Calculated properties

1. tetragonal CsRbZnTe [#119]: DFT (PBEsol) maximum zone-centre vibrational frequency of the computational cell 82.99 cm^-1
2. Sn2SiGe5 [Cm]: DFT (PBEsol) maximum zone-centre vibrational frequency of the computational cell 349.0 cm^-1, mixing energy relative to SnSi3 and SnGe3 in the Imm2 structure 6.707 meV per atom
3. monoclinic Pb4Sn2SeSTe4 [#5]: DFT (PBEsol) (remark: doubtful: it relaxed to a cell whose proportions differ from the given one's by over 8%) maximum zone-centre vibrational frequency of the computational cell 150.8 cm^-1, mixing energy relative to Pb2SnSeTe2 and Pb2SnSTe2 in the Imm2 structure 0.200 meV per atom
4. In4Sn4Bi3Sb [P-43m]: hybrid DFT (HSE06) maximum zone-centre vibrational frequency of the computational cell 102.5 cm^-1
5. tetragonal YRhPb [#129]: PET-OMat-S (machine-learned potential) maximum zone-centre vibrational frequency of the computational cell 162.3 cm^-1
6. monoclinic Pt5Au [#10]: PET-OMat-S (machine-learned potential) maximum zone-centre vibrational frequency of the computational cell 179.9 cm^-1
7. orthorhombic Ti3GeO8 [#21]: DFT (r2SCAN) maximum zone-centre vibrational frequency of the computational cell 826.9 cm^-1, mixing energy relative to TiO2 and GeO2 in the I41/amd structure 8.628 meV per atom
8. cubic Be3ZnSe4 [#215]: r²SCAN+D3(BJ) maximum zone-centre vibrational frequency of the computational cell 562.2 cm^-1, mixing energy relative to ZnSe and BeSe in the F-43m structure 24.79 meV per atom
9. LuScB2O6 [R-3]: DFT (r2SCAN) maximum zone-centre vibrational frequency of the computational cell 1243 cm^-1, mixing energy relative to LuBO3 and ScBO3 in the R-3c structure -2.126 meV per atom
10. monoclinic SbN2SeS [#12]: rVV10 (remark: doubtful: the cell may not be fully relaxed) maximum zone-centre vibrational frequency of the computational cell 2301 cm^-1
11. triclinic NaAgHgSiSeTe3 [#1]: SG4 maximum zone-centre vibrational frequency of the computational cell 406.3 cm^-1
12. orthorhombic PbSn3Se4 [#65]: DFT (LDA) maximum zone-centre vibrational frequency of the computational cell 150.2 cm^-1
13. tetragonal Rb2TiBrCl5 [#107]: DFT (r2SCAN) maximum zone-centre vibrational frequency of the computational cell 330.9 cm^-1, mixing energy relative to Rb2TiBr6 and Rb2TiCl6 in the Fm-3m structure 2.550 meV per atom